compound  space group  system  functional  remark  result
orthorhombic lanthanum ytterbium oxide  Pnma  temperature: 300 K  r2SCAN  -  lattice thermal conductivity within one 100 nm grain (a) 2.0 W/(m K); lattice thermal conductivity within one 100 nm grain (b) 2.0 W/(m K); lattice thermal conductivity within one 100 nm grain (c) 2.1 W/(m K)
Sb2Se  P4/nmm  -  r2SCAN+D3(BJ)  -  density of states within about 0.2 eV of the Fermi level 0.375 states/eV per atom
alpha-aluminium trifluoride  R-3c  sulfur replacing fluorine (SF)  HSE06  further charges may be stable  transition level above valence band (+1/0) 3.89 eV; transition level below conduction band (+1/0) 6.63 eV
rhodium selenide (Rh2Se)  Cmcm  -  r2SCAN+rVV10  -  states at the Fermi level 0.47 per eV per atom
Zn4HgSTe4  R3m  -  SOGGA  -  energy of formation -0.32 eV per atom
chromium aluminum boride (Cr3AlB4)  Pmmm  -  r2SCAN  -  mean linear thermal expansion at 300 K 6.4 ppm/K; mean linear thermal expansion from 300 to 1000 K 8.2 ppm/K; fully quasi harmonic thermal expansion at 300 K 6.6 ppm/K; electrons part of thermal expansion -0.1 ppm/K; mean Gruneisen parameter at 300 K 1.27; thermal pressure at 300 K 4.1 MPa/K
Hf-Rh compound HfRh2  Cmmm  -  r2SCAN  -  absorption of a small sphere in water (400 to 700 nm) 11 μm²/μm³; absorption of a small sphere in water (700 to 1350 nm) 5.0 μm²/μm³
lithium zinc orthophosphate  Pna2_1  temperature: 300 K  r2SCAN  -  frequency below which heat is carried (50%) 48 cm-1; frequency below which heat is carried (90%) 91 cm-1
strontium magnesium bromide (SrMg2Br6)  P-31m  -  r2SCAN+rVV10  -  electron density of states mass 0.30 m_e; effective density of conduction states at 300 K 4.2e+18 per cm³; distance to the next conduction band 1.01 eV; hole mass 3.1 m_e; hole density of states mass 10 m_e; effective density of valence states at 300 K 8.4e+20 per cm³
NbNiPd  Pmmn  -  r2SCAN  -  mean Bader charge (Nb) 1.14 e; mean Bader charge (Ni) -0.48 e; mean Bader charge (Pd) -0.66 e
Mn2(PO4)(P2O7)  P-1  -  r2SCAN+U  -  mean electron mass 3.00 electron masses
catamarcaite Cu6GeWS8  -  temperature: 300 K  r2SCAN  -  frequency below which heat is carried (50%) 33 cm-1; frequency below which heat is carried (90%) 52 cm-1
barium silver oxide (BaAgO2)  P4/mmm  -  r2SCAN  -  width of the clear window above the lowest plasmon 0.00 eV; width of the hyperbolic range of photon energy 1.77 eV; chroma C* 33; lightness L* 57; redness a* 19; yellowness b* 28
scandium sesquioxide  R-3  -  r2SCAN  -  distance to the next valence band 0.00 eV
Y-Fe-Sn compound Y2FeSn6  Cmmm  -  r2SCAN  -  states at the Fermi level per eV per atom of its element (Y 4d) 0.51; states at the Fermi level per eV per atom of its element (Fe 3d) 0.52; states at the Fermi level per eV per atom of its element (Sn 5s) 0.031; states at the Fermi level per eV per atom of its element (Sn 5p) 0.27
Mo-W-Fe compound MoWFe6  C2/m  SL with (m, n) = (2, 2)  PBEsol  -  energy of formation 0.06 eV per atom